Q: What does r²SCAN+rVV10 give for C17H11CoN3O4 (Pc)?
A: The mean Bader basin volume (Co) is 9.6 Å³, the mean Bader basin volume (C) is 10.2 Å³, the mean Bader basin volume (O) is 15.6 Å³, the mean Bader basin volume (N) is 13.2 Å³ and the mean Bader basin volume (H) is 5.8 Å³.